First-principles data

At the r2SCAN+rVV10 level, Cs8OI3Br3 (space group R-3m, no. 166) shows an electrons per atom (filled shells, Cs 5p) of 6.0, a band centre from the valence band top (filled shells, Cs 5p) of -8.68 eV, an electrons per atom (filled shells, O 2p) of 5.4, a band centre from the valence band top (filled shells, O 2p) of 0.00 eV, an electrons per atom (filled shells, I 5p) of 5.8 and a band centre from the valence band top (filled shells, I 5p) of -2.27 eV.
At the DFT (r2SCAN) level, BaZrO3 (space group R-3, no. 148) shows an electrons per atom (filled shells, Ba 5p) of 5.9, a band centre from the valence band top (filled shells, Ba 5p) of -10.49 eV, an electrons per atom (filled shells, Zr 4d) of 1.8, a band centre from the valence band top (filled shells, Zr 4d) of -2.44 eV, an electrons per atom (filled shells, O 2p) of 5.1 and a band centre from the valence band top (filled shells, O 2p) of -1.48 eV.
At the r2SCAN+rVV10 level, Mg3In2Se6 (space group R3) shows an electrons per atom (filled shells, In 5s) of 1.0, a band centre from the valence band top (filled shells, In 5s) of -5.97 eV, an electrons per atom (filled shells, In 5p) of 1.6, an electrons per atom (filled shells, Se 4p) of 5.0 and a band centre from the valence band top (filled shells, Se 4p) of -2.00 eV.
At the DFT (r2SCAN) level, Zr4GaGe (space group P4/mcc, no. 124) shows an electrons per atom (filled shells, Ge 4s) of 1.3, a band centre from the Fermi level (filled shells, Ge 4s) of -8.81 eV, an electrons per atom (filled shells, Ge 4p) of 3.0 and a band centre from the Fermi level (filled shells, Ge 4p) of -2.80 eV.
According to r2SCAN+rVV10, Y5Sn2Bi2 (space group Cmce) has an electrons per atom (filled shells, Bi 6s) of 1.6, a band centre from the Fermi level (filled shells, Bi 6s) of -11.31 eV, an electrons per atom (filled shells, Bi 6p) of 3.8 and a band centre from the Fermi level (filled shells, Bi 6p) of -2.81 eV.
According to DFT (r2SCAN), Y3In2Al4 (space group C2/m, no. 12) has an electrons per atom (filled shells, Y 4d) of 2.3, a band centre from the Fermi level (filled shells, Y 4d) of -2.07 eV, an electrons per atom (filled shells, In 5s) of 1.0, a band centre from the Fermi level (filled shells, In 5s) of -6.60 eV, an electrons per atom (filled shells, In 5p) of 2.2 and a band centre from the Fermi level (filled shells, In 5p) of -2.90 eV.
At the DFT (r2SCAN) level, TaMn2Ni9 (space group P4/mmm, no. 123) shows an electrons per atom (filled shells, Ta 5d) of 4.1, a band centre from the Fermi level (filled shells, Ta 5d) of -3.68 eV, an electrons per atom (filled shells, Mn 3d) of 5.7, a band centre from the Fermi level (filled shells, Mn 3d) of -2.66 eV, an electrons per atom (filled shells, Ni 3d) of 8.8 and a band centre from the Fermi level (filled shells, Ni 3d) of -2.24 eV.
According to r2SCAN+rVV10, Rb2Sm2US6 (space group C2/m, no. 12) has an electrons per atom (filled shells, S 3p) of 4.7 and a band centre from the valence band top (filled shells, S 3p) of -2.63 eV.